First-principles data

With r2SCAN + SOC, we obtain for holes in ordered Hg$_{0.5}$Zn$_{0.5}$S (I$\bar{4}$2d) (remark: The undoped crystal's own electrons and holes change the coefficient by 10 μV/K or more up to 10¹⁸ per cm³ at 900 K, and the second set's often at heavier doping and lower temperature too. Those values hang on the gap, and on giving electrons and holes the same relaxation time. r2SCAN usually makes a gap too narrow. HSE06 gives these bands a gap of 1.62 eV) a Seebeck coefficient at 600 K and a carrier concentration of 1e+18 cm⁻³ of 667 μV K⁻¹, a Seebeck coefficient at 600 K and a carrier concentration of 1e+19 cm⁻³ of 470 μV K⁻¹, a Seebeck coefficient at 600 K and a carrier concentration of 1e+20 cm⁻³ of 278 μV K⁻¹ and a Seebeck coefficient at 600 K and a carrier concentration of 1e+21 cm⁻³ of 114 μV K⁻¹.
Calculations on holes in Sc2GeS4 (Pnma) with HSE06 + SOC yield a Seebeck coefficient at 600 K and a carrier concentration of 1e+18 cm⁻³ of 534 μV K⁻¹, a Seebeck coefficient at 600 K and a carrier concentration of 1e+19 cm⁻³ of 339 μV K⁻¹, a Seebeck coefficient at 600 K and a carrier concentration of 1e+20 cm⁻³ of 164 μV K⁻¹ and a Seebeck coefficient at 600 K and a carrier concentration of 1e+21 cm⁻³ of 62 μV K⁻¹.
Calculations on free carriers (electrons) in Ga$_4$BaO$_7$ (P6$_3$/m) with HSE06 + SOC yield a Seebeck coefficient at 600 K and a carrier concentration of 1e+18 cm⁻³ of -438 μV K⁻¹, a Seebeck coefficient at 600 K and a carrier concentration of 1e+19 cm⁻³ of -245 μV K⁻¹ and a Seebeck coefficient at 600 K and a carrier concentration of 1e+20 cm⁻³ of -92 μV K⁻¹.
Calculations on free carriers (electrons) in Ga$_7$BN$_8$ (Cm) with r2SCAN + SOC yield a Seebeck coefficient at 600 K and a carrier concentration of 1e+18 cm⁻³ of -395 μV K⁻¹, a Seebeck coefficient at 600 K and a carrier concentration of 1e+19 cm⁻³ of -206 μV K⁻¹ and a Seebeck coefficient at 600 K and a carrier concentration of 1e+20 cm⁻³ of -68 μV K⁻¹.
With r2SCAN + SOC, we obtain for free carriers (electrons) in Ag$_3$NSeO$_3$ (R3c) (remark: The undoped crystal's own electrons and holes change the coefficient by 10 μV/K or more up to 10¹⁸ per cm³ at 900 K, and the second set's often at heavier doping and lower temperature too. Those values hang on the gap, and on giving electrons and holes the same relaxation time. r2SCAN usually makes a gap too narrow. HSE06 gives these bands a gap of 1.84 eV) a Seebeck coefficient at 600 K and a carrier concentration of 1e+18 cm⁻³ of -488 μV K⁻¹, a Seebeck coefficient at 600 K and a carrier concentration of 1e+19 cm⁻³ of -292 μV K⁻¹ and a Seebeck coefficient at 600 K and a carrier concentration of 1e+20 cm⁻³ of -120 μV K⁻¹.
Calculations on holes in Bi$_2$OSe$_2$ (Cmc2$_1$) with r2SCAN + SOC (remark: The undoped crystal's own electrons and holes change the coefficient by 10 μV/K or more up to 10¹⁸ per cm³ at 600 K and up to 10¹⁹ at 900 K, and the second set's often at heavier doping and lower temperature too. Those values, of which some even have their sign reversed, hang on the gap, and on giving electrons and holes the same relaxation time. r2SCAN usually makes a gap too narrow. HSE06 gives these bands a gap of 0.79 eV) yield a Seebeck coefficient at 600 K and a carrier concentration of 1e+18 cm⁻³ of 568 μV K⁻¹, a Seebeck coefficient at 600 K and a carrier concentration of 1e+19 cm⁻³ of 394 μV K⁻¹, a Seebeck coefficient at 600 K and a carrier concentration of 1e+20 cm⁻³ of 211 μV K⁻¹ and a Seebeck coefficient at 600 K and a carrier concentration of 1e+21 cm⁻³ of 92 μV K⁻¹.
With HSE06 + SOC, we obtain for free carriers (electrons) in silica (P2$_1$/c) a Seebeck coefficient at 600 K and a carrier concentration of 1e+18 cm⁻³ of -502 μV K⁻¹, a Seebeck coefficient at 600 K and a carrier concentration of 1e+19 cm⁻³ of -306 μV K⁻¹ and a Seebeck coefficient at 600 K and a carrier concentration of 1e+20 cm⁻³ of -130 μV K⁻¹.
With r2SCAN + SOC, we obtain for free carriers (electrons) in Zr$_2$ZnBaN$_4$ (Cmcm) (remark: The undoped crystal's own electrons and holes change the coefficient by 10 μV/K or more up to 10¹⁸ per cm³ at 900 K, and the second set's often at heavier doping and lower temperature too. Those values hang on the gap, and on giving electrons and holes the same relaxation time. r2SCAN usually makes a gap too narrow. HSE06 gives these bands a gap of 1.49 eV) a Seebeck coefficient at 600 K and a carrier concentration of 1e+18 cm⁻³ of -519 μV K⁻¹, a Seebeck coefficient at 600 K and a carrier concentration of 1e+19 cm⁻³ of -323 μV K⁻¹, a Seebeck coefficient at 600 K and a carrier concentration of 1e+20 cm⁻³ of -145 μV K⁻¹ and a Seebeck coefficient at 600 K and a carrier concentration of 1e+21 cm⁻³ of -47 μV K⁻¹.
With HSE06 + SOC, we obtain for holes in GaSr$_2$SbO$_6$ (Fm$\bar{3}$m) a Seebeck coefficient at 600 K and a carrier concentration of 1e+18 cm⁻³ of 791 μV K⁻¹, a Seebeck coefficient at 600 K and a carrier concentration of 1e+19 cm⁻³ of 593 μV K⁻¹, a Seebeck coefficient at 600 K and a carrier concentration of 1e+20 cm⁻³ of 395 μV K⁻¹ and a Seebeck coefficient at 600 K and a carrier concentration of 1e+21 cm⁻³ of 202 μV K⁻¹.
With r2SCAN + SOC, we obtain for free carriers (electrons) in PtCa$_2$O$_4$ (Cmmm) a Seebeck coefficient at 600 K and a carrier concentration of 1e+18 cm⁻³ of -766 μV K⁻¹, a Seebeck coefficient at 600 K and a carrier concentration of 1e+19 cm⁻³ of -568 μV K⁻¹, a Seebeck coefficient at 600 K and a carrier concentration of 1e+20 cm⁻³ of -370 μV K⁻¹ and a Seebeck coefficient at 600 K and a carrier concentration of 1e+21 cm⁻³ of -181 μV K⁻¹.
With HSE06 + SOC, we obtain for free carriers (electrons) in BaLiB$_3$S$_6$ (Cc) a Seebeck coefficient at 600 K and a carrier concentration of 1e+18 cm⁻³ of -714 μV K⁻¹, a Seebeck coefficient at 600 K and a carrier concentration of 1e+19 cm⁻³ of -516 μV K⁻¹, a Seebeck coefficient at 600 K and a carrier concentration of 1e+20 cm⁻³ of -317 μV K⁻¹ and a Seebeck coefficient at 600 K and a carrier concentration of 1e+21 cm⁻³ of -116 μV K⁻¹.
With r2SCAN + SOC, we obtain for electrons in TbTaO4 (P2/c) a Seebeck coefficient at 600 K and a carrier concentration of 1e+18 cm⁻³ of -719 μV K⁻¹, a Seebeck coefficient at 600 K and a carrier concentration of 1e+19 cm⁻³ of -520 μV K⁻¹, a Seebeck coefficient at 600 K and a carrier concentration of 1e+20 cm⁻³ of -324 μV K⁻¹ and a Seebeck coefficient at 600 K and a carrier concentration of 1e+21 cm⁻³ of -143 μV K⁻¹.
Calculations on free carriers (electrons) in Hg$_2$GeO$_4$ (Fddd) with r2SCAN + SOC yield a Seebeck coefficient at 600 K and a carrier concentration of 1e+18 cm⁻³ of -488 μV K⁻¹, a Seebeck coefficient at 600 K and a carrier concentration of 1e+19 cm⁻³ of -292 μV K⁻¹ and a Seebeck coefficient at 600 K and a carrier concentration of 1e+20 cm⁻³ of -119 μV K⁻¹.
Calculations on free carriers (electrons) in Pd$_4$ZrHf$_2$Sb$_4$ (I$\bar{4}$2m) with r2SCAN + SOC (remark: The undoped crystal's own electrons and holes change the coefficient by 10 μV/K or more up to 10¹⁹ per cm³ at 900 K, and the second set's often at heavier doping and lower temperature too. Those values hang on the gap, and on giving electrons and holes the same relaxation time. HSE06 gives these bands a gap of 0.93 eV) yield a Seebeck coefficient at 600 K and a carrier concentration of 1e+18 cm⁻³ of -679 μV K⁻¹, a Seebeck coefficient at 600 K and a carrier concentration of 1e+19 cm⁻³ of -489 μV K⁻¹, a Seebeck coefficient at 600 K and a carrier concentration of 1e+20 cm⁻³ of -296 μV K⁻¹ and a Seebeck coefficient at 600 K and a carrier concentration of 1e+21 cm⁻³ of -127 μV K⁻¹.
Calculations on free carriers (electrons) in RhBa$_4$SbO$_8$ (Cmmm) with HSE06 + SOC yield a Seebeck coefficient at 600 K and a carrier concentration of 1e+18 cm⁻³ of -614 μV K⁻¹, a Seebeck coefficient at 600 K and a carrier concentration of 1e+19 cm⁻³ of -416 μV K⁻¹, a Seebeck coefficient at 600 K and a carrier concentration of 1e+20 cm⁻³ of -218 μV K⁻¹ and a Seebeck coefficient at 600 K and a carrier concentration of 1e+21 cm⁻³ of -47 μV K⁻¹.
With HSE06 + SOC, we obtain for holes in Al$_7$BN$_8$ (Cm) a Seebeck coefficient at 600 K and a carrier concentration of 1e+18 cm⁻³ of 692 μV K⁻¹, a Seebeck coefficient at 600 K and a carrier concentration of 1e+19 cm⁻³ of 495 μV K⁻¹, a Seebeck coefficient at 600 K and a carrier concentration of 1e+20 cm⁻³ of 305 μV K⁻¹ and a Seebeck coefficient at 600 K and a carrier concentration of 1e+21 cm⁻³ of 161 μV K⁻¹.